DFT results

At the PBEsol level, Ga substituting for Sn (next to 2 Ag and 5 Au) in Au7AgIn6Sn2 (Pmm2) (1 in 4) shows a DOS within ~0.4 eV of E<sub>F</sub> of 0.323 states/eV per atom.

At the TM level, Mn2Fe4Al3In3 (I4/mmm) shows a DOS within ~0.4 eV of E<sub>F</sub> of 0.774 states/eV per atom, a spin polarization ratio near the Fermi energy of -46.86 % and a largest on-site spin moment of 2.562 Bohr magnetons.

According to r2SCAN, YbP (No. 225) (remark: doubtful) has a DOS within ~0.4 eV of E<sub>F</sub> of 4.862 states/eV per atom.

At the rSCAN level, Co<sub>2</sub>ZrSi<sub>2</sub> (No. 139) shows a DOS within ~0.4 eV of E<sub>F</sub> of 0.510 states/eV per atom.

According to HSE06, LuGa3 (I4/mmm) has a DOS within ~0.4 eV of E<sub>F</sub> of 0.388 states/eV per atom.

According to PBEsol, La3Cu (Pnma) (+1.5% biaxial strain in the (001) plane) has a DOS within ~0.4 eV of E<sub>F</sub> of 1.330 states/eV per atom, an energy difference ΔE with respect to the unstrained lattice of 2.296 meV/atom and a direction-averaged in-plane stress σ<sub>ip</sub> (positive for tension) of 0.861 GPa.

According to r2SCAN, W<sub>2</sub>Fe<sub>3</sub>P (No. 194) has a DOS within ~0.4 eV of E<sub>F</sub> of 0.677 states/eV per atom, a spin polarization ratio near the Fermi energy of -12.62 % and a largest on-site spin moment of 2.491 Bohr magnetons.

At the r2SCAN level, Zr3Ti3Ir2 (R32) shows a DOS within ~0.4 eV of E<sub>F</sub> of 1.143 states/eV per atom.

According to LDA, Mn<sub>2</sub>V<sub>3</sub>AlS<sub>8</sub> (No. 166) has a DOS within ~0.4 eV of E<sub>F</sub> of 0.609 states/eV per atom, a spin polarization ratio near the Fermi energy of -85.91 % and a largest on-site spin moment of 4.426 Bohr magnetons.

At the rev-vdW-DF2 level, Y10Ga3As3 (P-62m) shows a DOS within ~0.4 eV of E<sub>F</sub> of 0.754 states/eV per atom.

According to r2SCAN+SOC, La<sub>6</sub>SbAs<sub>3</sub>Se<sub>2</sub> (No. 5) (at the lattice parameters of Y<sub>6</sub>SbAs<sub>3</sub>Se<sub>2</sub>) has a DOS within ~0.4 eV of E<sub>F</sub> of 0.293 states/eV per atom.

According to HSE06, a neutral Si vacancy in ZrWCoSi2 (I-4m2) (25-atom cell) has a DOS within ~0.4 eV of E<sub>F</sub> of 0.428 states/eV per atom, a spin polarization ratio near the Fermi energy of -6.70 %, a net spin magnetization integrated over the cell of 9.195 Bohr magnetons and a largest on-site spin moment of 1.763 Bohr magnetons.

At the HSE06 level, Re<sub>9</sub>C<sub>2</sub>N (No. 189) shows a DOS within ~0.4 eV of E<sub>F</sub> of 0.331 states/eV per atom, a largest normal-mode wavenumber at the simulation cell's Brillouin-zone center of 697.1 cm⁻¹ and a mixing enthalpy with respect to P-6m2 Re<sub>3</sub>N and P-6m2 Re<sub>3</sub>C of -7.803 meV/atom.

At the SCAN level, TaAu (No. 221) ((1+1) SL) shows a DOS within ~0.4 eV of E<sub>F</sub> of 1.046 states/eV per atom.

According to r2SCAN, Sc3Hf2AlRh6 (Immm) has a DOS within ~0.4 eV of E<sub>F</sub> of 0.552 states/eV per atom and a largest normal-mode wavenumber at the simulation cell's Brillouin-zone center of 287.1 cm⁻¹.

According to PBEsol, a neutral Zn-on-Ru antisite (next to 6 Ru, 6 Si and 2 Zn) in Ru6ZnSi5 (C2/m) (24-atom cell) has a DOS within ~0.4 eV of E<sub>F</sub> of 0.258 states/eV per atom.